AgPaSe3 (C2/m)
functional: r²SCAN+rVV10
E_hull: 36 meV/atom
cohesive energy per atom: 4.69 eV atom⁻¹
density: 7.14 g/cm³
formation enthalpy with spin-orbit coupling: -1.076 eV atom⁻¹

BaLaNiO6Ru (I-4)
functional: r²SCAN+U
E_hull: 27 meV/atom
density: 7.02 g/cm³

C4H18Cl4CoN8O4 (P21/c)
functional: r²SCAN+rVV10
E_hull: 44 meV/atom
cohesive energy per atom: 4.07 eV atom⁻¹
density: 1.91 g/cm³

CePr2Rb3Se6 (C2/m)
functional: r²SCAN+rVV10
remark: 4f levels left out
E_hull: 0.0 meV/atom
density: 4.86 g/cm³
net magnetic moment excluding Pr 4f moments: 1 μB per formula unit

Al2Br4I4Mn (C2/m)
functional: r²SCAN+U+rVV10
E_hull: 9 meV/atom
density: 4.06 g/cm³
formation enthalpy with spin-orbit coupling: -0.994 eV atom⁻¹

LaSe6Y3 (P21/m)
functional: r²SCAN+rVV10
E_hull: 0.0 meV/atom
cohesive energy per atom: 5.60 eV atom⁻¹
density: 5.42 g/cm³

InKP (C2/m)
functional: r²SCAN+rVV10
E_hull: 0.0 meV/atom
cohesive energy per atom: 2.89 eV atom⁻¹
density: 3.58 g/cm³

K2Se4SnSr (I-42m)
functional: r²SCAN+rVV10
E_hull: 19 meV/atom
cohesive energy per atom: 3.62 eV atom⁻¹
density: 4.24 g/cm³
formation enthalpy with spin-orbit coupling: -1.365 eV atom⁻¹